LuZrTi4Co6 (No. 139) | rMS-RPBEl | net magnetic moment μ 0.4 μB per atom
LaGaO3 (P21/m) | r2SCAN meta-GGA | net magnetic moment μ 0.0 μB per atom
Be2GeO4 (No. 122) | DFT (PBEsol) | net magnetic moment μ 0.0 μB per atom
LiFeP2O7 (No. 4) | r²SCAN+U | net magnetic moment μ 0.0 μB per atom
LiSr2SiH (No. 194) | HSEsol | net magnetic moment μ 0.0 μB per atom
Ta2CrMnCo2 (No. 12) | r2SCAN meta-GGA (remark: doubtful: the cells may be in different spin or electronic states, so their differences needn't come from the stated change) | net magnetic moment μ 0.2 μB per atom
Cd3ZnGe2Si2As8 (P-4) | r²SCAN+rVV10 | net magnetic moment μ 0.0 μB per atom
Ga2GeTe (I-42d) | DFT (PBEsol) | net magnetic moment μ 0.0 μB per atom